[DFT (r2SCAN)] SrPt(BO3)2 [R-3]: vibrational free energy (50 K) = 98 meV/atom, vibrational free energy (100 K) = 97 meV/atom, vibrational free energy (200 K) = 89 meV/atom, vibrational free energy (298 K) = 76 meV/atom, vibrational free energy (600 K) = 4 meV/atom, vibrational free energy (1000 K) = -141 meV/atom